When Mo (110)/SnS2 monolayer is calculated with r2SCAN+rVV10 (remark: the sheet didn't stay whole), the ideal work of separation (unrelaxed) is 7.71 J m⁻², the vertical distance between the monolayer and the surface is 1.69 Å, the contact work function is 4.57 eV and the E_vac(with sheet) − E_vac(without sheet) is 1.34 eV.

When monolayer MoSi2N4 on Hf(10-10) is calculated with r2SCAN+rVV10, the ideal work of separation (unrelaxed) is 0.804 J m⁻², the vertical distance between the monolayer and the surface is 2.50 Å, the contact work function is 4.03 eV and the E_vac(with sheet) − E_vac(without sheet) is -0.605 eV.

We ran r2SCAN+rVV10 on Ti3C2Cl2/SnSe2 monolayer and found that its ideal work of separation (unrelaxed) is 0.237 J m⁻², its vertical distance between the monolayer and the surface is 3.433 Å, its contact work function is 4.532 eV and its E_vac(with sheet) − E_vac(without sheet) is 0.708 eV.

When Pd (110)/MoSSe monolayer (Se side down) is calculated with r2SCAN+rVV10, the ideal work of separation (unrelaxed) is 1.50 J m⁻², the vertical distance between the monolayer and the surface is 2.29 Å and the contact work function is 4.82 eV.

When PdBi2/ZrSe2 monolayer is calculated with r2SCAN+rVV10, the ideal work of separation (unrelaxed) is 0.475 J m⁻², the vertical distance between the monolayer and the surface is 3.118 Å, the contact work function is 3.791 eV and the E_vac(with sheet) − E_vac(without sheet) is 1.314 eV.

When monolayer MoS2 on VS2 is calculated with r2SCAN+rVV10, the ideal work of separation (unrelaxed) is 0.367 J m⁻², the vertical distance between the monolayer and the surface is 3.078 Å, the contact work function is 5.667 eV and the E_vac(with sheet) − E_vac(without sheet) is -0.114 eV.

We ran r2SCAN+rVV10 on Pb (111)/BiOCl monolayer and found that its ideal work of separation (unrelaxed) is 0.294 J m⁻², its vertical distance between the monolayer and the surface is 3.34 Å, its contact work function is 3.80 eV and its E_vac(with sheet) − E_vac(without sheet) is 0.525 eV.

When monolayer α-In2Se3 (octahedral In down) on Os(0001) is calculated with r2SCAN+rVV10 (remark: the sheet didn't stay whole), the ideal work of separation (unrelaxed) is 2.36 J m⁻², the vertical distance between the monolayer and the surface is 2.21 Å, the contact work function is 5.51 eV and the E_vac(with sheet) − E_vac(without sheet) is -1.27 eV.

We ran r2SCAN+rVV10 on monolayer TiS3 on Y(10-10) (remark: the sheet didn't stay whole) and found that its ideal work of separation (unrelaxed) is 11.5 J m⁻², its vertical distance between the monolayer and the surface is -0.324 Å, its contact work function is 3.42 eV and its E_vac(with sheet) − E_vac(without sheet) is 1.38 eV.

When Ru (10-11)/arsenene monolayer is calculated with r2SCAN+rVV10 (remark: the sheet didn't stay whole), the ideal work of separation (unrelaxed) is 3.38 J m⁻², the vertical distance between the monolayer and the surface is 1.89 Å, the contact work function is 5.05 eV and the E_vac(with sheet) − E_vac(without sheet) is -0.578 eV.

We ran r2SCAN+rVV10 on Ti (10-11)/SnS monolayer (remark: the sheet didn't stay whole) and found that its ideal work of separation (unrelaxed) is 5.13 J m⁻², its contact work function is 4.15 eV and its E_vac(with sheet) − E_vac(without sheet) is 0.218 eV.

We ran r2SCAN+rVV10 on Al (111)/SnSe monolayer and found that its ideal work of separation (unrelaxed) is 0.608 J m⁻², its vertical distance between the monolayer and the surface is 2.95 Å, its contact work function is 4.12 eV and its E_vac(with sheet) − E_vac(without sheet) is -0.0724 eV.

When NiSi2 (111)/WS2 monolayer is calculated with r2SCAN+rVV10, the ideal work of separation (unrelaxed) is 0.350 J m⁻², the vertical distance between the monolayer and the surface is 3.17 Å, the contact work function is 4.66 eV and the E_vac(with sheet) − E_vac(without sheet) is -0.0492 eV.

We ran r2SCAN+rVV10 on monolayer α-In2Se3 (octahedral In down) on TaC(100) (remark: the sheet didn't stay whole) and found that its ideal work of separation (unrelaxed) is 1.40 J m⁻², its vertical distance between the monolayer and the surface is 2.78 Å and its contact work function is 3.64 eV.

When Re (0001)/TiS3 monolayer is calculated with r2SCAN+rVV10 (remark: the sheet didn't stay whole), the ideal work of separation (unrelaxed) is 3.95 J m⁻², the vertical distance between the monolayer and the surface is 2.12 Å, the contact work function is 5.01 eV and the E_vac(with sheet) − E_vac(without sheet) is -0.140 eV.

We ran r2SCAN+rVV10 on Nb (110)/PtTe2 monolayer (remark: the sheet didn't stay whole) and found that its ideal work of separation (unrelaxed) is 2.016 J m⁻², its vertical distance between the monolayer and the surface is 2.462 Å, its contact work function is 4.665 eV and its E_vac(with sheet) − E_vac(without sheet) is 0.003 eV.